First-principles data

## FeVMoO₇ in R-3, no. 148
r2SCAN+U results
conventional cell volume (hexagonal axes, Z = 6): 1049 Å³
volume per atom: 17.48 Å³

## Si2STe3 in Cm
HSE06+D3(BJ) results
conventional cell volume: 358.0 Å³
number of formula units Z: 2

## MgCdSn2F12 in I4/mmm
GAM results
volume of the conventional unit cell (32 atoms): 592.8 Å³
volume per atom: 18.53 Å³

## Fe2GaVO6 in R3
r2SCAN+U results
unit cell volume (hexagonal axes): 302.1 Å³
number of atoms in the cell: 30